We ran AM05 on Cd4GeSiO8 in P3m1 and found that its unit cell volume is 191.9 Å³ and its number of formula units Z is 1.
When SrAg5 in F-43m is calculated with HSE, the cell volume is 517.4 Å³ and the number of atoms in the cell is 24.
We ran r2SCAN+rVV10 on PbRbTe3Tl in Cmcm, no. 63 and found that its unit cell volume is 898.1 Å³ and its number of atoms in the cell is 24.
When Br2LiRb in Immm, no. 71 is calculated with MACE-MPA-0+D3(BJ) (machine-learned potential), the unit cell volume is 497.8 Å³ and the number of formula units Z is 4.
We ran GGA-PBEsol on Al2InSb3 in P3m1, no. 156 and found that its cell volume (Z = 1) is 186.1 Å³.
We ran r2SCAN+D4 on ClF5H2 in Cm, no. 8 and found that its volume of the unit cell is 209.8 Å³ and its number of formula units Z is 2.
We ran AM05 on GeSi7 in Pmm2, no. 25 and found that its cell volume (8 atoms) is 163.4 Å³.
We ran GGA-PBE on SSeTe2Zn4 in P3m1, no. 156 and found that its unit cell volume (8 atoms) is 205.3 Å³.
We ran r²SCAN on Rh2IrAl8 in Cm and found that its unit cell volume is 339.7 Å³ and its number of formula units Z is 2.
When NbMo2Re in F-43m is calculated with r²SCAN, the volume of the unit cell is 254.4 Å³ and the number of atoms in the cell is 16.
We ran GGA-PBE on Ge2Mn7 in P-3m1, no. 164 and found that its unit cell volume (Z = 1) is 105.1 Å³.
We ran r²SCAN on AgS2V in P-6m2, no. 187 and found that its volume of the conventional unit cell is 69.88 Å³ and its number of atoms in the cell is 4.
We ran HSE on ClPZn2 in P-3m1, no. 164 and found that its cell volume V is 186.9 Å³ and its number of atoms in the cell is 8.
We ran r²SCAN on GeIr2Y2 in C2/c, no. 15 and found that its unit cell volume is 402.2 Å³ and its number of atoms in the cell is 20.
When CaPdF6 in R-3 is calculated with PET-MAD-S 1.6 (machine-learned potential) (remark: doubtful: it relaxed to a cell whose proportions differ from the given one's by over 8%), the cell volume (hexagonal axes, 24 atoms) is 335.3 Å³ and the volume per atom is 13.97 Å³.
We ran r²SCAN on CoIrNi5 in I4mm, no. 107 and found that its volume of the unit cell is 158.0 Å³, its number of formula units Z is 2 and its volume per atom is 11.29 Å³.